Within GGA-PBEsol, a neutral missing Ni atom (site 3 of 3) in Co3Ni5 (P2/m) (supercell of 32 atoms, under nickel-rich conditions) is found to have a formation enthalpy of 1.87 eV. Within r²SCAN+rVV10, cubic Laves phase NdPt2 (111) on top of trirutile ZnSb2O6 (101) (remark: this method failed a lab check: work of separation) is found to have an ideal work of separation (W_sep) of 4.08 J m⁻². Within r2SCAN meta-GGA, CaAsP2 (P-1) is found to have an average partial charge on calcium by Bader partitioning of 1.45 e, an average partial charge on arsenic by Bader partitioning of -0.58 e and an average partial charge on phosphorus by Bader partitioning of -0.43 e. Within HSE06 hybrid DFT, AgZnF6 (P-31c) is found to have a calculated band gap of 1.56 eV. Within r2SCAN meta-GGA, the (131) surface of orthorhombic Mn2B (Fddd) is found to have an E_surf of 2.73 J m⁻². Within r²SCAN+U, FeZr3F15 (R-3c) (T = 300 K) is found to have a median mean free path Λ of thermal energy carriers of 12 nm, a median group speed of heat-conducting phonon modes of 3.1 km s⁻¹ and a median τ of heat-carrying phonons of 3.5 ps. Ba2Np3S8 (C2/m) was studied in r²SCAN+rVV10, where its hole effective mass at 7° from the a axis equals 6.1 m0, its m*_h,b equals 7.5 m0 and its hole effective mass m_h* at 7° from the (001) normal equals 13 m0. Within r2SCAN meta-GGA, Sc6O5N (C2/m) is found to have a visible light transmittance of a 10 nm film of 69 %, a spectral width of the hyperbolic regime of 0.00 eV and an average imaginary part of the interband relative permittivity (800–2500 nm) of 29. Within r2SCAN meta-GGA, Ti3Pd12Al (P4/mmm) is found to have a C_abs/V of a small sphere in water (400–700 nm) of 8.6 μm²/μm³ and a C_abs/V of a small sphere in water (700–1350 nm) of 1.9 μm²/μm³. Within r2SCAN meta-GGA, Y2NiRuGa4 (Amm2) is found to have an average volume of yttrium atoms by Bader partitioning of 15.5 Å³, an average volume of nickel atoms by Bader partitioning of 16.4 Å³, an average volume of ruthenium atoms by Bader partitioning of 21.6 Å³ and an average volume of gallium atoms by Bader partitioning of 18.3 Å³. SrEuZnTe3 (Cmcm) was studied in r²SCAN+rVV10, where its valence band edge splitting ΔE_v between spin channels equals 1.64 eV and its E_CBM(opposite spin) − E_CBM equals 0.21 eV. Within r2SCAN meta-GGA, alpha-Hf2O(PO4)2 (C2/m) (at 600 K) is found to have a κ_L of 2.9 W/(m K), an isotopically pure κ_ph of 2.9 W/(m K), a phonon thermal conductivity κ_ph in grains of size 100 nm of 2.4 W/(m K), a lattice thermal diffusivity of 1.1 mm²/s, a constant-volume heat capacity of 2.75 MJ/(m³ K) and an anharmonic phonon line width in % of frequency (heat-capacity-weighted average) of 4.0. Within r²SCAN shifted to the HSE06 gap, TlTiO(PO4) (Pnna) is found to have a refractive index along the a axis at 589 nm of 2.07, a refractive index along the b axis at 589 nm of 2.15 and a RI at 589 nm (along c) of 2.11. BiNS2F6 (Cmmm) was studied in HSE06+D3, where its calculated smallest direct gap equals 3.059 eV. amorphous Ge0.8Si0.2O2 on Si was studied in dielectric-dependent PBE0 (remark: a learned potential made the glass; this method failed its lab check), where its calculated insulator bandgap E_g equals 7.137 eV. Within HSE06 hybrid DFT, a missing S atom in KAuS5 (Ibam) (16k site at (0.21, 0.18, 0.11)) (remark: From another starting structure this defect rearranged the whole cell, so a lower form exists, its energies are upper limits, and its levels may be wrong) is found to have a (+/0) defect level above the top of the valence band of 0.09 eV and a (+/0) defect level below the bottom of the conduction band of 2.53 eV. Within PBEsol+DMFT, NaNiTl2F6 (I4/mmm) is found to have a largest persistent d-electron local moment in the paramagnet of 1.833 μ_B and a largest instantaneous d-shell magnetic moment of 1.874 μ_B. Within MEAM (force field), FeCo2Ni (I-4m2) is found to have a C44 of 100.1 GPa, a VRH Poisson's ratio of 0.327, a polycrystalline longitudinal sound velocity of 6.072 km s⁻¹, a transverse sound velocity v_t of the polycrystalline aggregate of 3.080 km s⁻¹ and an elastic Debye temperature θ_D of 458.1 K. Within r²SCAN+rVV10, C7H7NO6Zn (C2/c) is found to have a distance to the convex hull of 139 meV/atom, a cohesive energy E_c of 4.97 eV/atom and a ρ_calc of 2.21 g/cm³. Within PET-OMAD-S (machine-learned potential), Pt3Ag5 (R-3m) is found to have a lowest zone-center optical phonon frequency (negative if imaginary) of 80.95 cm-1. Within r²SCAN with HSE06 band edges, Cl on O's site in LiNbO3-type ZnGeO3 (R3c) (in the growth that favours it most) (remark: further charges may be stable) is found to have a defect formation energy at the valence band maximum (q = 0) of 3.99 eV. Electrons in HgGeS (P3m1) was studied in r²SCAN + SOC (remark: The undoped crystal's own electrons and holes change the coefficient by 10 μV/K or more up to 10¹⁹ per cm³ at 900 K, and the second set's often at heavier doping and lower temperature too. Those values hang on the gap, and on giving electrons and holes the same relaxation time. r2SCAN usually makes a gap too narrow. HSE06 gives these bands a gap of 0.94 eV), where its (PF/τ)_max (600 K, abs(S) ≥ 100 μV/K) equals 29 ×10¹⁰ W/(m K² s) and its (PF/τ)_max (900 K, abs(S) ≥ 100 μV/K) equals 57 ×10¹⁰ W/(m K² s). Within r²SCAN+U, NiTeO3 (P63) is found to have a ρ_calc of 5.46 g/cm³. Within r2SCAN meta-GGA, Bi12TiO20 (I23) is found to have a pressure derivative of the highest mode frequency of 5.1 cm-1/GPa, a Grüneisen parameter of the highest-frequency mode of 0.44, a lowest mode Grüneisen constant from 50 cm-1 upwards of 0.12 and a bulk modulus (K) of 62 GPa.